## Sc3AlC4 in Immm, no. 71
r²SCAN results
magnetic moment: 0.00 μB/formula unit

## Ti2Se5 in P1, no. 1
r2SCAN+rVV10 results
magnetic moment: 0.00 μB/formula unit

## Co3NbO6 in R3, no. 146
r2SCAN+U results
magnetic moment: 0.00 μB/formula unit

## Fe2AuNi in P2/m, no. 10
optB88-vdW results
remark: another spin order may be lower
magnetic moment: 5.96 μB/formula unit

## delafossite PdCrO2
HSE results
remark: in its own antiferromagnetic order
net magnetic moment: 0.00 μB per formula unit

## Be11CrSe12 in Fdd2, no. 43
r2SCANh results
remark: the magnetic order is undecided
magnetic moment per formula unit: 4.00 μB

## Au2CrO4 in I41/amd, no. 141
r2SCAN+U results
net magnetic moment per formula unit: 0.00 μB

## AcPtP in P213
r²SCAN results
total magnetic moment per formula unit: 0.00 μB

## Zn2Ti2O5 in P-3m1, no. 164
r2SCAN+U results
net moment: 0.00 μB/formula unit

## FePd6Ni in P4/mmm
GGA-PBEsol results
total spin moment: 5.71 μB per formula unit

## LuFeC2 in P4/nmm, no. 129
r²SCAN results
remark: another spin order may be lower
magnetic moment: 1.93 μB per formula unit

## RhCu2 in I4/mmm, no. 139
r²SCAN results
remark: the magnetic order is undecided
magnetic moment: 0.62 μB/formula unit

## FeNi in Fd-3m, no. 227
r²SCAN results
net moment: 3.51 μB/formula unit

## LaPd2B2C in I4/mmm, no. 139
r²SCAN results
total magnetic moment: 0.00 μB/formula unit

## CaFeSn in Imm2
GGA-PBE results
remark: another spin order may be lower
net moment: 0.90 μB/formula unit

## FeTe2O5Br in P21/c
revTPSS results
total spin moment: 0.00 μB/formula unit

## TbPtAs in F-43m
GGA-PBEsol results
remark: another spin order may be lower
net moment: 5.99 μB/formula unit

## NiFeSe2 in P-4m2, no. 115
LDA+SOC results
remark: not the ground state
net magnetic moment: 1.44 μB per formula unit

## Fe8GaP4 in I4/m, no. 87
r²SCAN results
remark: another spin order may be lower
total spin moment: 14.15 μB/formula unit

## antifluorite dilithium telluride in Fm-3m, no. 225
optB86b-vdW results
magnetic moment: 0.00 μB/formula unit

## IrPtAl2 in P4/mmm, no. 123
r²SCAN results
magnetic moment: 0.00 μB/formula unit

## SrCuPF in P4/nmm, no. 129
r²SCAN results
net moment: 0.00 μB/formula unit

## SiAsSe in Pnna, no. 52
r2SCAN+rVV10 results
total spin moment: 0.00 μB per formula unit

## La4Cu3Ge2O6 in P-3m1, no. 164
r²SCAN results
magnetic moment: 0.00 μB/formula unit

## TlPu2Cl6 in P-31m
r2SCAN+rVV10 results
net moment: 11.00 μB per formula unit

## LiScH in P4/nmm, no. 129
r²SCAN results
net magnetic moment: 0.00 μB per formula unit

## LiSb(BO3)2 in P63/m, no. 176
r²SCAN results
net moment: 0.00 μB/formula unit

## Hf16Ta4TlC16Sb8 in R3m
r2SCAN+rVV10 results
total magnetic moment: 0.00 μB per formula unit

## thortveitite-type Sc2Ge2O7 in C2/m
r2SCAN+rVV10 results
total spin moment: 0.00 μB per formula unit

## KCuPdF6 in P2, no. 3
r²SCAN results
total magnetic moment: 0.00 μB/formula unit

## TaIr2AlSb2 in I-42d, no. 122
r2SCAN+rVV10 results
net magnetic moment per formula unit: 0.00 μB

## α-gadolinium(III) sulfide
r²SCAN results
net moment: 0.00 μB per formula unit